Computed values

Calculations on RhGeO4 (Cmmm) with r²SCAN yield a nearest-neighbour Ge–O distance of 1.89 angstrom and a nearest-neighbour Rh–O distance of 1.96 angstrom.
With r2SCAN+rVV10, we obtain for TlAg3MnSe4 (P-43m) a nearest-neighbour Mn–Se distance of 2.45 angstrom, a nearest-neighbour Ag–Se distance of 2.63 angstrom and a nearest-neighbour Tl–Se distance of 2.96 angstrom.
With r²SCAN, we obtain for SrCu7F12 (Im-3) a nearest-neighbour Cu–F distance of 2.03 angstrom and a nearest-neighbour Sr–F distance of 2.70 angstrom.
Calculations on NiAuSn (Pnma) with r²SCAN yield a nearest-neighbour Ni–Sn distance of 2.59 angstrom and a nearest-neighbour Ni–Au distance of 2.62 angstrom.
Calculations on Y4Ir3Ga16 (P4/mmm) with r²SCAN yield a nearest-neighbour Ir–Ga distance of 2.50 angstrom, a first-neighbor distance r(Ga–Ga) of 2.58 angstrom and a nearest-neighbour Y–Ga distance of 2.99 angstrom.
With r2SCAN+U, we obtain for Cu2Mn2O7 (Fdd2) a nearest-neighbour Mn–O distance of 1.64 angstrom and a nearest-neighbour Cu–O distance of 1.91 angstrom.
Calculations on NbMoCo (Fddd) with r²SCAN yield a first-neighbor distance r(Co–Co) of 2.43 angstrom, a nearest-neighbour Nb–Co distance of 2.54 angstrom and a nearest-neighbour Mo–Co distance of 2.56 angstrom.
With r2SCAN+rVV10, we obtain for C10H21NO7 (P21) a nearest-neighbour H–O distance of 0.98 angstrom, a nearest-neighbour H–N distance of 1.01 angstrom, a nearest-neighbour C–H distance of 1.09 angstrom and a nearest-neighbour C–O distance of 1.24 angstrom.